Computed values

| Crystal | Symmetry | Case | Functional | Remark | Result |
|---|---|---|---|---|---|
| Eu2GeN2O2 | P-3m1 | - | DFT-PBEsol | - | DOS within ~0.2 eV of E_F 1.516 states/eV per atom; near-E_F spin polarization 100 %; largest local spin magnetic moment μ_spin 6.032 μ_B |
| MgSn3N4 | #221 | - | BLYP | - | DOS within ~0.2 eV of E_F 0.212 states/eV per atom; Hill-averaged shear modulus G_H 81.34 GPa; E_VRH 201.8 GPa; c11 208.9 GPa; c12 90.12 GPa; c44 100.4 GPa |
| HfZnNi | I4mm | - | r2SCAN+rVV10 | - | DOS within ~0.2 eV of E_F 0.556 states/eV per atom; average electron speed at the Fermi level 2.437 10⁵ m/s; direction-averaged Drude plasma frequency 2.573 eV; ħω_p,ab 2.678 eV; free-carrier plasma energy in the c direction 2.350 eV; ρ × λ (directional average) 21.26 10⁻¹⁶ Ω m² |
| Nb5Mo4Co (110) | #123 | 9.0 Å film | DFT-PBEsol | - | DOS within ~0.2 eV of E_F 0.911 states/eV per atom; near-E_F spin polarization -0.69 %; largest local spin magnetic moment μ_spin 0.907 μ_B |
| NiCuN | #129 | at 12 GPa | DFT-HSE06 | doubtful: it relaxed to a cell whose proportions differ from the given one's by over 8% | DOS within ~0.2 eV of E_F 0.267 states/eV per atom |
| Ti3S2Se4 | #156 | - | DFT-r2SCAN | - | DOS within ~0.2 eV of E_F 0.199 states/eV per atom |
| In2Te | #63 | at 1 GPa | DFT-PBEsol | - | DOS within ~0.2 eV of E_F 0.410 states/eV per atom |
| CaLaN | P4/nmm | on the lattice of BaLaN | optB88-vdW | - | DOS within ~0.2 eV of E_F 0.496 states/eV per atom |
| FeCoTe4 | #10 | two-dimensional (2D) nanosheet, 2 layers | r2SCAN+rVV10 | - | DOS within ~0.2 eV of E_F 0.403 states/eV per atom; near-E_F spin polarization -15.70 %; largest local spin magnetic moment μ_spin 2.301 μ_B |
| LaCu2 | - | (110) film, about 13 Å thick, with Au for the outermost Cu | DFT-HSE06 | - | DOS within ~0.2 eV of E_F 0.535 states/eV per atom |
| TiTaMoRh (110) | #216 | 6.6 Å film | DFT-r2SCAN | - | DOS within ~0.2 eV of E_F 0.818 states/eV per atom |
| AgCuPS4 | #82 | - | DFT-PBEsol | - | DOS within ~0.2 eV of E_F 0.659 states/eV per atom |
| FePd3Ag | #63 | - | DFT-r2SCAN | - | DOS within ~0.2 eV of E_F 0.467 states/eV per atom; near-E_F spin polarization -49.02 %; largest local spin magnetic moment μ_spin 3.563 μ_B |
| LaYAu4 | - | slab model of the (101) surface, about 10 Å thick, with Pd for the outermost Au | DFT-PBEsol | - | DOS within ~0.2 eV of E_F 0.528 states/eV per atom |
| TaW2S4Se2 | #156 | - | r2SCAN+D3(BJ) | - | DOS within ~0.2 eV of E_F 0.278 states/eV per atom |
| SnGe4 | R3m | -1.6% uniaxial strain along [0001] | DFT-r2SCAN | - | DOS within ~0.2 eV of E_F 0.031 states/eV per atom; E(ε) − E(0) 2.646 meV/atom; σ (uniaxial, tension positive) -2.107 GPa |
| Al4Co5 | #139 | on the lattice of Fe4Co5 | DFT-PBEsol | - | DOS within ~0.2 eV of E_F 1.022 states/eV per atom; c11 5.31 GPa; c12 405.2 GPa; c13 178.7 GPa; c33 275.1 GPa; c44 174.2 GPa |
| Nb2Ti3V4 | #164 | - | r2SCAN+SOC | - | DOS within ~0.2 eV of E_F 1.186 states/eV per atom |
| WB4 | #194 | - | HISS+SOC | - | DOS within ~0.2 eV of E_F 0.062 states/eV per atom |
| Co3Ge2Se2 | R-3m | - | DFT-PBEsol | - | DOS within ~0.2 eV of E_F 0.666 states/eV per atom |
| Hf2Ga3 | Cmcm | - | DFT-PBEsol | - | DOS within ~0.2 eV of E_F 0.352 states/eV per atom |
| VTiCN | #160 | - | vdW-DF2 | - | DOS within ~0.2 eV of E_F 0.494 states/eV per atom; average electron speed at the Fermi level 3.689 10⁵ m/s |
| Sr2HfTiSe6 | P4mm | at 0.5 GPa | SCAN | - | DOS within ~0.2 eV of E_F 0.143 states/eV per atom |
| Pd2Al3 | #194 | at 6 GPa | DFT (LDA) | - | DOS within ~0.2 eV of E_F 0.391 states/eV per atom |